Calculated properties

Crystal; Symmetry; Functional; Result
Co2SrGeP; I4mm; r²SCAN; "energy above hull (E_hull) 10 meV/atom; cohesive energy 4.30 eV atom⁻¹; electronic DOS g(EF) 0.45 per eV per atom; unrenormalized Sommerfeld coefficient γ0 5.25 mJ/(mol K²); volumetric mass density 5.99 g/cm³"
PtNiCo2; I-4m2; r²SCAN; "energy above hull (E_hull) 31 meV/atom; cohesive energy 5.03 eV atom⁻¹; electronic DOS g(EF) 0.69 per eV per atom; unrenormalized Sommerfeld coefficient γ0 6.52 mJ/(mol K²); volumetric mass density 12.82 g/cm³; energy of formation including the spin-orbit interaction -0.083 eV atom⁻¹"
Ti3AsTe3; P63/m; r2SCAN+rVV10; "energy above hull (E_hull) 1 meV/atom; cohesive energy 4.55 eV atom⁻¹; electronic DOS g(EF) 0.41 per eV per atom; unrenormalized Sommerfeld coefficient γ0 6.72 mJ/(mol K²); volumetric mass density 5.73 g/cm³; energy of formation including the spin-orbit interaction -0.924 eV atom⁻¹"
Al4NiCoY2; Amm2; r²SCAN; "energy above hull (E_hull) 6 meV/atom; cohesive energy 4.59 eV atom⁻¹; electronic DOS g(EF) 0.61 per eV per atom; unrenormalized Sommerfeld coefficient γ0 11.44 mJ/(mol K²); volumetric mass density 4.73 g/cm³"
Ni6Y12Sb; Im-3; r²SCAN; "energy above hull (E_hull) 0.0 meV/atom; cohesive energy 4.61 eV atom⁻¹; electronic DOS g(EF) 0.90 per eV per atom; unrenormalized Sommerfeld coefficient γ0 40.1 mJ/(mol K²); volumetric mass density 5.54 g/cm³; energy of formation including the spin-orbit interaction -0.406 eV atom⁻¹"
Pt2YSi; Pnma; r²SCAN; "energy above hull (E_hull) 0.0 meV/atom; cohesive energy 6.28 eV atom⁻¹; electronic DOS g(EF) 0.37 per eV per atom; unrenormalized Sommerfeld coefficient γ0 3.52 mJ/(mol K²); volumetric mass density 12.07 g/cm³; energy of formation including the spin-orbit interaction -1.221 eV atom⁻¹"
Ga2Pd4Li3; P-3m1; r²SCAN; "energy above hull (E_hull) 5 meV/atom; cohesive energy 3.62 eV atom⁻¹; electronic DOS g(EF) 0.25 per eV per atom; unrenormalized Sommerfeld coefficient γ0 5.31 mJ/(mol K²); volumetric mass density 7.90 g/cm³"
Nb3Ru3Ir2; Pmmm; r²SCAN; "energy above hull (E_hull) 41 meV/atom; cohesive energy 6.96 eV atom⁻¹; electronic DOS g(EF) 0.61 per eV per atom; unrenormalized Sommerfeld coefficient γ0 11.44 mJ/(mol K²); volumetric mass density 13.11 g/cm³; energy of formation including the spin-orbit interaction -0.406 eV atom⁻¹"
Na4Np3VS8; R-3m; r²SCAN; "energy above hull (E_hull) 20 meV/atom; cohesive energy 4.62 eV atom⁻¹; electronic DOS g(EF) 0.17 per eV per atom; unrenormalized Sommerfeld coefficient γ0 6.6 mJ/(mol K²); volumetric mass density 5.13 g/cm³; energy of formation including the spin-orbit interaction -1.742 eV atom⁻¹"
Cu3RhLa4; Pmm2; r²SCAN; "energy above hull (E_hull) 33 meV/atom; cohesive energy 4.42 eV atom⁻¹; electronic DOS g(EF) 0.80 per eV per atom; unrenormalized Sommerfeld coefficient γ0 15.12 mJ/(mol K²); volumetric mass density 7.12 g/cm³"
GaPt14Pd; Amm2; r²SCAN; "energy above hull (E_hull) 38 meV/atom; cohesive energy 5.49 eV atom⁻¹; electronic DOS g(EF) 1.52 per eV per atom; unrenormalized Sommerfeld coefficient γ0 57.4 mJ/(mol K²); volumetric mass density 19.82 g/cm³; energy of formation including the spin-orbit interaction -0.087 eV atom⁻¹"
Nb6RhPd; Pm-3; r²SCAN; "energy above hull (E_hull) 14 meV/atom; cohesive energy 6.26 eV atom⁻¹; electronic DOS g(EF) 0.82 per eV per atom; unrenormalized Sommerfeld coefficient γ0 15.44 mJ/(mol K²); volumetric mass density 9.27 g/cm³"
Sc2Ni6C; Fm-3m; r²SCAN; "energy above hull (E_hull) 7 meV/atom; cohesive energy 5.20 eV atom⁻¹; electronic DOS g(EF) 0.72 per eV per atom; unrenormalized Sommerfeld coefficient γ0 15.30 mJ/(mol K²); volumetric mass density 7.17 g/cm³"
BaInSi; Imma; r²SCAN; "energy above hull (E_hull) 53 meV/atom; cohesive energy 3.54 eV atom⁻¹; electronic DOS g(EF) 0.33 per eV per atom; unrenormalized Sommerfeld coefficient γ0 2.31 mJ/(mol K²); volumetric mass density 5.35 g/cm³"
BiInAu; C2/m; r2SCAN+rVV10; "energy above hull (E_hull) 38 meV/atom; cohesive energy 3.14 eV atom⁻¹; electronic DOS g(EF) 0.34 per eV per atom; unrenormalized Sommerfeld coefficient γ0 2.37 mJ/(mol K²); volumetric mass density 11.15 g/cm³; energy of formation including the spin-orbit interaction -0.140 eV atom⁻¹"
Cu3Mn(PO4)4; Pm; r2SCAN+U; "energy above hull (E_hull) 70 meV/atom; electronic DOS g(EF) 0.07 per eV per atom; unrenormalized Sommerfeld coefficient γ0 3.8 mJ/(mol K²); volumetric mass density 3.44 g/cm³"